Simulation summary

According to r2SCAN, Ti8FeCo2 [C2/m] has a Ti 3d orbital occupancy per atom of 3.0, an occupied Ti 3d band center relative to the Fermi level of -1.75 eV, a Fe 3d orbital occupancy per atom of 7.0, an occupied Fe 3d band center relative to the Fermi level of -1.99 eV, a Co 3d orbital occupancy per atom of 7.9 and an occupied Co 3d band center relative to the Fermi level of -2.23 eV.
At the r²SCAN+rVV10 level, UAs2S6 [P42/m] shows a S 3p orbital occupancy per atom of 4.3 and a sulfur 3p band centre (filled states only, valence band top at zero) of -2.45 eV.
According to r²SCAN+U, CsMnP4O12 [P21] has a Cs 5p orbital occupancy per atom of 6.0, a cesium 5p band centre (filled states only, valence band top at zero) of -5.61 eV, a Mn 3d orbital occupancy per atom of 4.8, a manganese 3d band centre (filled states only, valence band top at zero) of -3.44 eV, a P 3p orbital occupancy per atom of 1.1 and a phosphorus 3p band centre (filled states only, valence band top at zero) of -6.25 eV.
According to r²SCAN+U, K2VF6 [C2/m] has a K 3p orbital occupancy per atom of 6.0, a potassium 3p band centre (filled states only, valence band top at zero) of -11.83 eV, a V 3d orbital occupancy per atom of 2.7, a vanadium 3d band centre (filled states only, valence band top at zero) of -4.27 eV, a F 2p orbital occupancy per atom of 5.6 and a fluorine 2p band centre (filled states only, valence band top at zero) of -4.09 eV.
According to r2SCAN, HfRhCuIn [F-43m] has an In 5s orbital occupancy per atom of 1.1, an occupied In 5s band center relative to the Fermi level of -6.74 eV, an In 5p orbital occupancy per atom of 2.6 and an occupied In 5p band center relative to the Fermi level of -3.29 eV.
According to r2SCAN, PtAuIn4 [P4/mmm] has a Pt 5d orbital occupancy per atom of 9.0, an occupied Pt 5d band center relative to the Fermi level of -3.55 eV, an Au 5d orbital occupancy per atom of 9.5, an occupied Au 5d band center relative to the Fermi level of -5.34 eV, an In 5s orbital occupancy per atom of 1.1 and an occupied In 5s band center relative to the Fermi level of -5.79 eV.
According to r2SCAN, ScZr2Cu3 [Cmmm] has a Sc 3d orbital occupancy per atom of 1.9, an occupied Sc 3d band center relative to the Fermi level of -2.03 eV, a Zr 4d orbital occupancy per atom of 3.3, an occupied Zr 4d band center relative to the Fermi level of -1.95 eV, a Cu 3d orbital occupancy per atom of 9.6 and an occupied Cu 3d band center relative to the Fermi level of -3.38 eV.
According to r2SCAN, Sc3Ni2Cu [P4/mmm] has a Sc 3d orbital occupancy per atom of 2.0, an occupied Sc 3d band center relative to the Fermi level of -2.11 eV, a Ni 3d orbital occupancy per atom of 8.9, an occupied Ni 3d band center relative to the Fermi level of -2.13 eV, a Cu 3d orbital occupancy per atom of 9.7 and an occupied Cu 3d band center relative to the Fermi level of -3.31 eV.
According to r2SCAN, MgHfZr [I4mm] has a Hf 5d orbital occupancy per atom of 3.2, an occupied Hf 5d band center relative to the Fermi level of -1.56 eV, a Zr 4d orbital occupancy per atom of 3.2 and an occupied Zr 4d band center relative to the Fermi level of -1.53 eV.
According to r2SCAN, Rb3La(PO4)2 [P-3m1] has a P 3p orbital occupancy per atom of 1.1, a phosphorus 3p band centre (filled states only, valence band top at zero) of -4.49 eV, an O 2p orbital occupancy per atom of 5.0 and an oxygen 2p band centre (filled states only, valence band top at zero) of -2.24 eV.
At the r2SCAN level, RbZr2(AsO4)3 [R-3c] shows a Rb 4p orbital occupancy per atom of 6.0, a rubidium 4p band centre (filled states only, valence band top at zero) of -8.17 eV, a Zr 4d orbital occupancy per atom of 1.7, a zirconium 4d band centre (filled states only, valence band top at zero) of -3.23 eV, an As 4s orbital occupancy per atom of 0.5 and an arsenic 4s band centre (filled states only, valence band top at zero) of -8.19 eV.
According to r2SCAN, Y4Rh3Ga16 [P4/mmm] has a Ga 4p orbital occupancy per atom of 2.0 and an occupied Ga 4p band center relative to the Fermi level of -3.49 eV.
At the r2SCAN level, YNi2Zn9 [I41/amd] shows an Y 4d orbital occupancy per atom of 2.8, an occupied Y 4d band center relative to the Fermi level of -2.16 eV, a Ni 3d orbital occupancy per atom of 9.1, an occupied Ni 3d band center relative to the Fermi level of -1.67 eV, a Zn 3d orbital occupancy per atom of 10 and an occupied Zn 3d band center relative to the Fermi level of -7.49 eV.
According to r²SCAN+U, VO2 [Pca21] has a V 3d orbital occupancy per atom of 2.9, a vanadium 3d band centre (filled states only, valence band top at zero) of -3.67 eV, an O 2p orbital occupancy per atom of 4.9 and an oxygen 2p band centre (filled states only, valence band top at zero) of -4.18 eV.
At the r2SCAN level, HfMn4Ge6 [Fmm2] shows a Hf 5d orbital occupancy per atom of 2.9, an occupied Hf 5d band center relative to the Fermi level of -2.76 eV, a Mn 3d orbital occupancy per atom of 6.0, an occupied Mn 3d band center relative to the Fermi level of -2.27 eV, a Ge 4s orbital occupancy per atom of 1.5 and an occupied Ge 4s band center relative to the Fermi level of -8.89 eV.
At the r2SCAN level, Sr3MgIn [Cmcm] shows an In 5s orbital occupancy per atom of 1.7, an occupied In 5s band center relative to the Fermi level of -5.01 eV, an In 5p orbital occupancy per atom of 3.6 and an occupied In 5p band center relative to the Fermi level of -0.97 eV.
At the r2SCAN level, La2InSn5 [Pbam] shows an In 5p orbital occupancy per atom of 1.7, an occupied In 5p band center relative to the Fermi level of -3.20 eV, a Sn 5s orbital occupancy per atom of 1.5, an occupied Sn 5s band center relative to the Fermi level of -7.09 eV, a Sn 5p orbital occupancy per atom of 2.4 and an occupied Sn 5p band center relative to the Fermi level of -2.72 eV.
At the r²SCAN+rVV10 level, C3H5N7O7 [Pc] shows a C 2p orbital occupancy per atom of 2.4, a carbon 2p band centre (filled states only, valence band top at zero) of -5.04 eV, a H 1s orbital occupancy per atom of 0.5, a hydrogen 1s band centre (filled states only, valence band top at zero) of -7.43 eV, an O 2p orbital occupancy per atom of 4.4 and an oxygen 2p band centre (filled states only, valence band top at zero) of -3.19 eV.
According to r2SCAN, Na2Bi5AuO11 [P4/mbm] has a Bi 6s orbital occupancy per atom of 1.6, a bismuth 6s band centre (filled states only, valence band top at zero) of -8.94 eV, a Bi 6p orbital occupancy per atom of 1.3, a bismuth 6p band centre (filled states only, valence band top at zero) of -4.00 eV, an Au 5d orbital occupancy per atom of 8.8 and a gold 5d band centre (filled states only, valence band top at zero) of -4.60 eV.
At the r2SCAN level, Ca16Mg3Sn13 [Amm2] shows a Sn 5s orbital occupancy per atom of 1.7, an occupied Sn 5s band center relative to the Fermi level of -6.80 eV, a Sn 5p orbital occupancy per atom of 4.0 and an occupied Sn 5p band center relative to the Fermi level of -1.47 eV.
At the r²SCAN+rVV10 level, NaCuCrTe3 [P21/m] shows a Te 5p orbital occupancy per atom of 4.6 and an occupied Te 5p band center relative to the Fermi level of -2.65 eV.
According to r2SCAN, Y2Sc3S6 [C2/m] has an Y 4d orbital occupancy per atom of 2.1, a Sc 3d orbital occupancy per atom of 1.8, a S 3p orbital occupancy per atom of 4.7 and an occupied S 3p band center relative to the Fermi level of -4.86 eV.
At the r2SCAN level, Hf2Pd3Cu4 [C2/m] shows a Hf 5d orbital occupancy per atom of 3.1, an occupied Hf 5d band center relative to the Fermi level of -3.15 eV, a Pd 4d orbital occupancy per atom of 9.3, an occupied Pd 4d band center relative to the Fermi level of -3.75 eV, a Cu 3d orbital occupancy per atom of 9.7 and an occupied Cu 3d band center relative to the Fermi level of -3.19 eV.
According to r2SCAN, La2YSc [C2/m] has a Sc 3d orbital occupancy per atom of 1.6 and an occupied Sc 3d band center relative to the Fermi level of -0.79 eV.